We ran DFT-r2SCAN on tetragonal CaFe4Al8 (I4/mmm) and found that its calculated density is 4.13 g/cc, its energy relative to the most stable decomposition products is -25 meV/atom, its E_coh is 4.11 eV/atom and its DOS(E_F) is 0.46 per eV per atom.